Calculated properties

1. C10H10FeN12O2 (P21/c): r²SCAN electronic band gap at the r2SCAN level without SOC 1.21 eV
2. rhombohedral Ca2Pd3Sn2 (R3m): r²SCAN CIELAB lightness L* 73, a* -8, b* (CIELAB color) 2, colour coordinate C* (CIELAB) 8
3. La3IrBiO (P21/m): r2SCAN+rVV10 (remark: metallic, and in good metals electrons carry most of the heat) B/G 2.12, P-wave velocity V_P 3.37 km/s, speed of sound (transverse waves) 1.81 km/s, Debye sound velocity v_D 2.02 km/s, Debye temperature θ_D 195 K, κ_L,min 0.41 W/m·K
4. CaY2 (P-3m1): r²SCAN V_zz(Ca) -2.20 ×10²¹ V/m², η of the EFG at Ca 0.00, size of the Ca NMR quadrupolar coupling C_Q 2.17 MHz, max. NQR freq. (Ca) 0.466 MHz
5. Mg3Au2Bi (P4/mmm): r²SCAN imaginary part of the interband dielectric function at 3 eV 5.5, imaginary part of the interband dielectric function at 5 eV 3.4
6. Y2Se3 (Pnma): r2SCAN+rVV10 mean atomic volume 24 Å3/atom
7. Bi2Se (P-3m1): PBEsol B_0 38 GPa
8. rhombohedral zirconium(IV) telluride (R-3m): r2SCAN+rVV10 mean atomic volume 32 Å3/atom
9. tetragonal cesium tetratellurite (I-42d): r²SCAN mean atomic volume 20 Å3/atom
10. melt-quenched amorphous Si3N4, boron replacing silicon (B_Si), site-averaged: r²SCAN (remark: the same calculation in HSE06 failed its lab check in oxides; a learned potential made the glass) charge-state transition level (1−/0) referenced to the VBM 0.30 eV
11. (0 0 1) orthorhombic YMg4Pd surface (Cmcm): r²SCAN surface formation energy 1.0 J/m^2
12. orthorhombic Na2AuB5O9 (P212121): r²SCAN mean atomic volume 10 Å3/atom
13. YxBa1−xSi (x = 0.733) (Cmcm), random solid solution: r²SCAN E_mix 130.8 meV per atom, regular-solution interaction parameter 1.338 eV per shared site, calculated density 4.49 g/cm³, relative volume deviation from Vegard's law -0.6 %
14. (11-20) LN-type zinc tin trioxide surface, terminated by O over O and O: r²SCAN outward displacement of the outermost O atoms relative to the slab centre 0.06 angstrom
15. cubic IrAsTe (P213): LDA mean electronic dielectric constant ε_∞ 19.92, directionally averaged long-wavelength refractive index 4.463, birefringence Δn (n_e − n_o) 0.000
16. Fm-3m ErSb(100) on Fm-3m AcH2(111): r2SCAN+rVV10 work of separation 1.17 J/m^2, shortest nearest-neighbor distance across the interface 2.26 angstrom, work function of ErSb minus that of AcH2 1.81 eV
17. PbMg2Cl6 (P-31m), +2.25% shear strain between [1-100] and [11-20]: HSE12s computed E_g 5.2 eV
18. Cr (100)/NiSi (111) stack: r2SCAN+rVV10 work of separation 3.44 J/m^2, shortest nearest-neighbor distance across the interface 2.41 angstrom, work function of Cr minus that of NiSi -0.951 eV
19. (1 1 1) cubic EuPdH3 surface (Pm-3m), terminated by Pd over EuH3 and, on the other side, terminated by EuH3 over Pd: r²SCAN averaged surface energy E_surf 1.00 J/m^2, mean tensile surface stress averaged over in-plane directions 0.4 N/m
20. amorphous La71Si29 oxide: r2SCAN with HSE06's shift (remark: a learned potential made the glass) computed band gap energy by the Tauc method 5.475 eV, n at 633 nm 1.934
21. orthorhombic Ba3Ga3Si2 (Cmcm): r²SCAN plasma energy 2.16 eV, v_F,rms 4.30 ×10⁵ m/s, resistivity–mean free path product (ρλ) 47.6 ×10⁻¹⁶ Ω m², min. plasma freq. 1.24 eV, plasma frequency along the direction where it is highest 3.16 eV, resistivity scaling figure of merit ρλ for the best axis 23.8 ×10⁻¹⁶ Ω m²
22. trigonal Cs3Sb2Br6Cl3 (P-3m1): r2SCAN+rVV10 cesium 5p occupation number per atom 6.0, centroid of the occupied Cs 5p PDOS (E_VBM = 0) -7.73 eV, antimony 5s occupation number per atom 1.9, centroid of the occupied Sb 5s PDOS (E_VBM = 0) -7.85 eV, antimony 5p occupation number per atom 2.1, bromine 4p occupation number per atom 5.4
23. Cd4Hg2S3TeSe2 (Cm), -1.2% biaxial strain in the (001) plane: SevenNet-0 (machine-learned potential) E(ε) − E(0) 1.788 meV per atom, mean biaxial stress (tension positive) -0.818 GPa
24. La2CoIn (P4/mmm): r²SCAN enthalpy of formation -0.3 eV per atom
25. orthorhombic Y6MgAl5 (Cmmm): r²SCAN enthalpy of formation -0.4 eV per atom
26. monoclinic Sr2VN3 (C2/c), nickel replacing vanadium (Ni_V): r2SCAN with HSE06 band edges (remark: further charges may be stable) emission linewidth at 300 K for hole capture by the -2 charge state 0.41 eV
27. Mg2Sb4SiI8 (P3m1), (10-13) surface: r2SCAN+rVV10 (remark: may be polar) surface formation energy 0.3 J/m^2
28. orthorhombic Co2ZrSiGe (Cmme), periodic 2/2 multilayer: PBEsol enthalpy of formation -0.7 eV per atom
29. monoclinic lutetium(III) oxide (C2/m), interstitial hydrogen atom (H_i): r²SCAN binding energy (BE) of one additional H atom -2.37 eV, ΔV on adding one H atom 1.6 Å3, change in the cell's net magnetic moment due to a single hydrogen interstitial 1 μ_B
30. Ag3Sc3TiTe8 (R-3m): r2SCAN+rVV10 real part of the dielectric constant at a wavelength of 633 nm 11, ε_2 at 633 nm 7.5
31. C12H13ClN2OS (P-1): r2SCAN+rVV10 conduction-band effective mass at 2° from the a axis 7.1 m0, electron effective mass in a direction tilted 9 degrees from the perpendicular to the ab plane 18 m0, effective mass of electrons at an angle of 10° to the crystallographic b axis 47 m0
32. tetragonal HgMn(SCN)4 (I-4): r²SCAN energy above the convex hull 260 meV per atom, atomisation energy per atom 4.60 eV per atom, calculated density 2.85 g/cm³, DFT+SOC formation energy 0.053 eV per atom